When AmVSiO5 (space group P-1) is calculated with r²SCAN+U, the net moment per formula unit is 0.00 μB.